Simulation summary

Compound & Space group & Case & Functional & Substitution energy E_sub [eV] \\
\hline
ScNi2 & Fd-3m, no. 227 & Sc-site Ti, sublattice concentration 1/8 & r²SCAN & 0.6 \\
In4PAsSb2 & P-4m2, no. 115 & Sb-site Ge, sublattice concentration 1/8 & GGA-PBEsol & 0.6 \\